r2SCAN+rVV10 gives Fm-3m TiN(100) on R-3m RbHoSe2(0001) (remark: this method failed a lab check: work of separation) an ideal work of separation of 0.229 J m⁻².

r2SCAN+U predicts that orthorhombic ZnNiCrO4 [Imma, orthorhombic] has a closest Cr–O contact distance of 1.94 Å, a closest Zn–O contact distance of 1.95 Å and a closest Ni–O contact distance of 1.98 Å.

hybrid DFT (HSE06) gives a V_{O}-V_{Ti} pair in anatase (titania) a total magnetic moment in charge state -2 of 0 μB.

r2SCAN and r2SCAN+rVV10 predicts that tetragonal Sr4SnS5 [I4, tetragonal] has a high-frequency dielectric constant of 5.42, an ionic dielectric constant of 15.0, an index of refraction (n) of 2.33, a n_max − n_min of 0.082, a below-bandgap Fresnel reflectance of 0.159 and an optical polarizability of 38.3 Å³ per formula unit.

r2SCAN+rVV10 gives orthorhombic BaCeAuTeSe2 [Cmcm, orthorhombic] a principal component of the electric field gradient at the barium site of -3.60 ×10²¹ V/m², an electric field gradient asymmetry η at the barium nucleus of 0.32, a magnitude of e²qQ/h at the Ba site of 20.6 MHz, a highest pure quadrupole resonance frequency of barium of 10.5 MHz, a principal component of the electric field gradient at the tellurium site of -23.3 ×10²¹ V/m² and an electric field gradient asymmetry η at the tellurium nucleus of 0.38.

r2SCAN+SOC predicts that orthorhombic Rb2MnSe3 [Cmcm, orthorhombic] has a spin magnetization of 0.19 T.

r2SCAN+rVV10 gives trigonal CaMn2Sb2 [P-3m1, trigonal] a formation energy per atom of -0.62 eV per atom.

DFT (r2SCAN) gives Nd3ScO6 [R-3] a conduction-band density-of-states effective mass of 1.2 m_0, a conduction-band effective DOS at 300 K of 3.3e+19 per cm³, a CB1–CB2 separation of 0.01 eV, a mh* of 4.5 m_0, a hole DOS effective mass of 11 m_0 and an effective density of states at the valence band edge at 300 K of 9.5e+20 per cm³.